Nd3Si2S8I (space group C2/c) by r²SCAN -> shear modulus μ 24.1 GPa, E-modulus 62.9 GPa, ν 0.30, mass density 4.29 g/cc, hydrostatic bulk modulus 52.2 GPa, universal elastic anisotropy (AU) 0.73 [measured: density = 4.405 g/cm³ (single crystal, calculated from the X-ray cell)]
Tl2BaTe2 (space group R-3m) by r2SCAN+rVV10 -> shear modulus μ 13.9 GPa, E-modulus 35.2 GPa, ν 0.27, mass density 6.97 g/cc, hydrostatic bulk modulus 24.7 GPa, universal elastic anisotropy (AU) 3.5